Computed values

monoclinic Au2 Ba1 Mg1 Zn2 [No. 12], neutral interstitial oxygen atom (O$_\text{i}$), cell size N$_{atoms}$ = 24
functional: r2SCAN+D3(BJ)-ATM
electronic DOS in a window of about ±0.4 eV centered on the Fermi energy: 0.351 states/eV per atom

Rb2Th(SH)2S2 [C2/m]
functional: HSE06 hybrid DFT
computed VBM–CBM gap: 3.44 eV

tetragonal Ca1 Ga2 Mg6 [No. 123]
functional: r2SCAN meta-GGA
volume-normalized absorption cross section of a small nanosphere in water (400–700 nm): 12 μm²/μm³
volume-normalized absorption cross section of a small nanosphere in water (700–1350 nm): 3.3 μm²/μm³

tetragonal Au3 Ir1 Y4 [No. 123]
functional: r2SCAN meta-GGA
ΔE$_f$: -0.90 eV atom⁻¹

wurtzite aluminum nitride, uniaxial strain ε = +2% along [0001]
functional: PBEsol on HSE06 bands + SOC
300 K electron mobility averaged over x, y and z: 990.0 cm2/V·s
μ$_n$ (∥ stress, 300 K): 849.7 cm2/V·s
average electron mobility perpendicular to the stress at 300 K: 1060 cm2/V·s
one-third of the trace of the hole mobility tensor at 300 K: 25.05 cm2/V·s
hole mobility along the stress direction at 300 K: 41.67 cm2/V·s
μ$_p$ (⊥ stress, avg., 300 K): 16.75 cm2/V·s
experiment: unstrained AlN (P63mc): electron mobility 426 cm²/(V s), hole mobility 14 cm²/(V s) (298 K)

monoclinic NaSb$_2$F$_7$·H$_2$O [No. 14]
functional: HSE06 hybrid DFT
computed VBM–CBM gap: 5.88 eV

monoclinic As2 Br2 S1 Se1 [No. 6]
functional: PET-OMat-S+D3(BJ) (machine-learned potential)
arithmetic mean of the Voigt and Reuss shear moduli: 7.40 GPa
VRH Young's modulus: 19.87 GPa
Poisson's ratio from the Hill-averaged bulk and shear moduli: 0.342

a-(ZnO)$_{0.74}$(SiO$_2$)$_{0.26}$
functional: r2SCAN+rVV10
remark: a learned potential made the glass; this method failed its lab check; its conductivities tend to be low
diffuson thermal conductivity (Allen-Feldman) at 300 K: 0.656 W m-1 K-1
thermal diffusivity (300 K): 0.269 mm²/s

Hf2TaCN [R3m]
functional: DFT (PBEsol)
bulk elastic modulus: 238 GPa

Pd2TeSe3 [C2/m]
functional: r2SCAN+rVV10
imaginary part of the interband dielectric function at 0.5 eV: 67
imaginary part of the interband dielectric function at 0.75 eV: 60
imaginary part of the interband dielectric function at 1 eV: 51
imaginary part of the interband dielectric function at 1.25 eV: 42
imaginary part of the interband dielectric function at 1.5 eV: 36
imaginary part of the interband dielectric function at 2 eV: 27

Ca4Mg3 [R-3], neutral Ca-on-Mg antisite, 28-atom cell, Ca-rich
functional: AM05
remark: doubtful: it includes the strain energy of another functional's geometry
E$_{form}$: 0.17 eV

trigonal Co1 O6 Pt1 Ru1 [No. 163], at T = 600 K
functional: r2SCAN+U
remark: metallic, and in good metals electrons carry most of the heat; the lattice part leaves out scattering by electrons, so may be too high
κ$_L$ ∥ a (within one 100 nm grain): 3.9 W m-1 K-1
single-grain lattice thermal conductivity κ$_l$ (b axis, 100 nm grain): 3.9 W m-1 K-1
c-axis κ$_{ph}$ within one 100 nm crystallite: 2.5 W m-1 K-1